DFT results

1. La2PbSe in P4/mmm, no. 123: linear response in r2SCAN r2SCAN electron-phonon coupling strength 0.11